DFT results

Task: estimate the r2SCAN+rVV10 result for Cs(NH₃)₂Te (space group C2/c).
Answer: daylight through a 10 nm film 97 %, width of hyperbolic range 1.56 eV and mean interband ε2 from 800 to 2500 nm 0.00

Task: estimate the r2SCAN result for Sc₆SeS₅ (space group C2/m).
Answer: daylight through a 10 nm film 71 %, width of hyperbolic range 0.00 eV and mean interband ε2 from 800 to 2500 nm 21

Task: estimate the r2SCAN+rVV10 result for La₅P₄Te (space group Immm).
Answer: daylight through a 10 nm film 48 %, width of hyperbolic range 0.00 eV and mean interband ε2 from 800 to 2500 nm 1.3

Task: estimate the r2SCAN+rVV10 result for Y₄AsTeSe₂ (space group P2/m).
Answer: daylight through a 10 nm film 73 %, width of hyperbolic range 0.13 eV and mean interband ε2 from 800 to 2500 nm 13